Calculated properties

At the the Bethe-Salpeter equation (on r²SCAN's bands) level, VSbO4 [Pbcn, orthorhombic] shows a S1 exciton binding energy (BSE) of 0.474 eV, an oscillator strength of the first bright exciton along its strongest polarization direction of 2.06 per nm³, a total oscillator strength f_tot of the first bright exciton of 0.69 per nm³, an energy of the first non-dark singlet exciton relative to the lowest singlet of 0.000 meV and a splitting between the lowest singlet and the lowest bright exciton of 0.000 meV.
At the DFT (r2SCAN) level, Sn2Al2Sr2Ba [Immm, orthorhombic] shows a real permittivity ε′ at 633 nm of 11 and an ε″(633 nm) of 16.
According to GFN1-xTB (tight binding), 3R-NbS2 (biaxially strained by -1% in the (0001) plane) (remark: doubtful: it relaxed to a cell whose proportions differ from the given one's by over 8%) has a lowest Γ-point phonon frequency excluding acoustic modes (imaginary reported as negative) of 157.4 cm⁻¹.
According to PET-OMat-S (machine-learned potential), the NiCs2Br5(100) surface [I4mm, tetragonal] (15.0 Å thick film) has a specific surface energy of 0.08 J m-2.
According to DFT (r2SCAN), Zr15Pd2Mg31O64 [P1, triclinic] has a crystallographic density Dx of 3.88 g/cm^3.
According to r²SCAN+rVV10, Bi3O2SeSCl [P4/nmm, tetragonal] has a volume per atom of 21.2 Å^3/atom.
At the DFT (r2SCAN) level, MgSr3Sb2O9 [P-3m1, trigonal] shows a volume per atom of 12.7 Å^3/atom.
At the r²SCAN+rVV10 with HSE06 band edges level, the CdO(100)/MoSe2(0001) interface shows a valence band offset ΔEv (positive if lower in MoSe2) of -0.265 eV and a conduction band offset ΔEc (positive if lower in MoSe2) of -0.788 eV.
According to DFT (r2SCAN), ordered Cr2Se1.5S1.5 [R3, rhombohedral] has an electron effective mass of 2.20 m_e.
At the r²SCAN+rVV10 level, Ba7Sb3O2 [I4/mmm, tetragonal] shows a total DOS at the Fermi energy calculated with SOC of 0.40 per eV per atom.
According to r²SCAN shifted to the HSE06 gap, NpGd6O12 [R-3, rhombohedral] has a long-wavelength refractive index of 2.04, an ε_inf of 4.18, a refractive index n (λ = 589 nm) of 2.09, a birefringence in the long-wavelength limit of 0.048, a birefringence at 589 nm of 0.052 and an Abbe number (νd) of 31.
At the r²SCAN+rVV10 with HSE06 band edges level, R-3m Sb(0001) on P42/mnm GeO2(100) (remark: this method failed a lab check: a barrier's change between two metals on one substrate) shows an electron barrier height of -0.120 eV and a hole barrier height of 3.87 eV.
At the r²SCAN+rVV10 shifted to the HSE06 gap level, Nb3SeBr4Cl3 [P3m1, trigonal] shows a computed blueshift of the absorption onset from the bandgap of 0.00 eV, a direct-transition absorption onset at α = 10 × 10⁴ cm⁻¹ of 1.84 eV, a direct absorption coefficient at 589 nm of 6.1 per μm and an ideal solar cell efficiency for a 0.5 μm thick absorber with direct absorption only of 26.2 %.
At the r²SCAN+rVV10 level, a film of Gd2BiO2(103) on HfN(100) shows an ideal work of separation of 1.67 J m-2, a d_min (film–substrate) of 2.07 angstrom and a ΔΦ (Gd2BiO2 relative to HfN) of 1.73 eV.
According to DFT (r2SCAN), BaSrZn2F8 [I-4] has a Sr quadrupolar coupling magnitude of 10.8 MHz and a Sr NQR frequency ν_NQR (highest line) of 1.80 MHz.
At the r²SCAN+SOC level, CuNi12Co3 [P4/mmm, tetragonal] shows a spin magnetisation of 0.97 T.
According to DFT (r2SCAN), NbTmO4 [C2/c, monoclinic] has an average on-site harmonic force constant for thulium of 219 N/m, an average on-site harmonic force constant for niobium of 598 N/m and an average on-site harmonic force constant for oxygen of 229 N/m.
At the DFT (r2SCAN) level, Ho2Mo2C3 [C2/m] shows a C44 of 106 GPa, a C55 of 113 GPa, a C66 of 119 GPa, a C15 of 25.7 GPa, a C25 of 3.3 GPa and a C35 of 52.4 GPa.
At the r²SCAN+SOC level, Zn3Co2Si [Fd-3m, cubic] shows a Co orbital moment for magnetization along the a axis of 0.020 μB.
At the DFT (r2SCAN) level, Rh9V2Ti [P4/mmm, tetragonal] shows a D(EF) of 0.55 per eV per atom.
At the DFT (r2SCAN) level, ZnGeAsP [Cc, monoclinic] (300 K) shows an intragrain lattice thermal conductivity along a for a grain size of 100 nm of 8.0 W/(m K), a lattice thermal conductivity along the b axis within a single 100 nm grain of 7.9 W/(m K) and a lattice thermal conductivity along the c axis within a single 100 nm grain of 7.8 W/(m K).
At the hybrid DFT (HSE06) level, ZnCaBaP2 [Cmc21, orthorhombic] shows a computed minimum direct band gap of 1.32 eV and a computed E_gap with SO coupling of 0.63 eV.
At the DFT (r2SCAN) level, FeSi4As4 [P1] (remark: signs depend on the cell's orientation) shows a linear EO (Pockels) coefficient r41 of 0.19 pm/V, a linear EO (Pockels) coefficient r63 of 0.17 pm/V, a linear EO (Pockels) coefficient r21 of -0.15 pm/V, a linear EO (Pockels) coefficient r33 of 0.14 pm/V, a linear EO (Pockels) coefficient r23 of 0.13 pm/V and a linear EO (Pockels) coefficient r52 of 0.11 pm/V.
At the r²SCAN+rVV10 level, ordered SnSe0.5S1.5 [Cm, monoclinic] (300 K) shows a frequency at 50% cumulative lattice thermal conductivity of 48 cm⁻¹ and a frequency at 90% cumulative lattice thermal conductivity of 111 cm⁻¹.
According to DFT (r2SCAN), Sn4InPd3Sr2 [P-4m2, tetragonal] has an unscreened free-electron (Drude) plasma energy of 4.71 eV, a minimum Drude plasma frequency over polarization directions of 3.69 eV, a lowest bulk plasmon energy of 11.96 eV, a plasmonic figure of merit −ε′/ε″ at 633 nm of 0.35, a fraction of incident sunlight absorbed by an opaque specimen of 40 % and a T_lum (film thickness 10 nm) of 37 %.
According to DFT (PBEsol), TaCuNa2S4 [I-42m, tetragonal] has a low-frequency dielectric constant of 8.7.
At the DFT (r2SCAN) level, K3CmSb2O6 [P-3m1] shows an abs(ms) on Cm (SOC) of 6.19 μB.
At the r²SCAN+rVV10 level, a film of Ca2Si(001) on LaSF(001) shows an ideal work of separation of 0.86 J m-2, a d_min (film–substrate) of 2.70 angstrom and an interface dipole potential step ΔV of -1.51 eV.
At the r²SCAN+rVV10 with HSE06 band edges level, substitutional yttrium on the thorium site (YTh) in ThCuTlSe3 [Cmcm, orthorhombic] (at the defect's most favorable μ limit) shows a charge-state 0 formation energy (EF at the VB maximum) of 0.70 eV and a charge-state -1 formation energy (EF at the VB maximum) of 0.73 eV.
At the DFT (r2SCAN) level, ZnPt14V [P4/mmm, tetragonal] shows a first-neighbor distance r(V–Pt) of 2.72 angstrom, a closest Pt–Pt contact distance of 2.73 angstrom and a first-neighbor distance r(Pt–Zn) of 2.74 angstrom.
At the DFT (r2SCAN) level, perite (BiPbO2Cl) shows an enthalpy of formation of -1.43 eV/atom.
According to DFT (LDA), the GaCuU(10-10) surface [P63/mmc, hexagonal] (11.9 Å thick film) has a specific surface energy of 1.80 J m-2.